First-principles data

1. In2LiAsTe2 (No. 119): r2SCAN+D4 unit cell volume 372.5 Å³, number of atoms in the cell 12
2. Mn2V2O3F9 (No. 1): PBE+U cell volume 218.1 Å³, number of formula units Z 1
3. SrSbAsO6 (No. 149): DFT-PBEsol cell volume V (Z = 1) 122.1 Å³
4. WLiN2 (No. 194): DFT-r2SCAN unit cell volume (Z = 2) 76.80 Å³
5. Ti2ZrTaSi4 (No. 6): PET-OMat-S (machine-learned potential) unit cell volume (8 atoms) 125.4 Å³, volume per atom 15.68 Å³
6. LiAgCl2 (No. 166): DFT-PBEsol cell volume V (hexagonal axes) 221.4 Å³, number of atoms in the cell 12, volume per atom 18.45 Å³
7. Bi2S2ICl (No. 156): HSE06+D3 unit cell volume 373.2 Å³, number of formula units Z 2
8. Pt54RhRu5Er20 (No. 79): DFT-r2SCAN unit cell volume 2678 Å³, number of atoms in the cell 160, volume per atom 16.74 Å³
9. Sb2SSe2 (C2/m): optB88-vdW unit cell volume 266.9 Å³, number of formula units Z 2, volume per atom 26.69 Å³
10. SrGe3 (No. 194): DFT-r2SCAN volume of the unit cell (8 atoms) 189.2 Å³
11. Ru (No. 229): DFT-PBEsol unit cell volume 27.49 Å³, number of atoms in the cell 2
12. ZnTe (F-43m): PET-OMAD-S+D3(BJ) (machine-learned potential) volume of the unit cell (Z = 4) 215.8 Å³
13. GaAl3In2Se6 (No. 8): rev-vdW-DF2 unit cell volume 640.5 Å³, number of atoms in the cell 24, volume per atom 26.69 Å³
14. Tl2LaRbI6 (No. 146): WC unit-cell volume (hexagonal axes) 1422 Å³, number of formula units Z 3
15. PrGa4 (Imma): DFT-r2SCAN volume of the unit cell (20 atoms) 400.2 Å³
16. CsNpO5C (No. 194): r2SCAN+U unit cell volume (Z = 2) 277.1 Å³
17. MgBe7Te8 (Cmc21): r2SCAN+rVV10 volume of the conventional unit cell (Z = 4) 1512 Å³
18. Pt2La3Ge2 (No. 71): DFT-PBEsol volume of the unit cell 343.3 Å³, number of atoms in the cell 14, volume per atom 24.52 Å³
19. NaCl-type RbBr: MACE-MPA-0+D3(BJ) (machine-learned potential) volume of the conventional unit cell (Z = 4) 323.3 Å³
20. Nb3TaP2N2 (No. 8): DFT-r2SCAN cell volume V (16 atoms) 215.3 Å³
21. Zn3Cd2S2Se3 (No. 44): Stillinger-Weber (force field) unit cell volume 468.2 Å³, number of formula units Z 2
22. Hg2PBr (No. 160): PET-OMat-S (machine-learned potential) cell volume (hexagonal axes) 379.1 Å³, number of formula units Z 3
23. Au2CuAsTe4 (No. 121): TM unit cell volume 456.4 Å³, number of formula units Z 2
24. HfZr4Zn5 (P4/mmm): DFT-PBEsol volume of the unit cell 177.3 Å³, number of atoms in the cell 10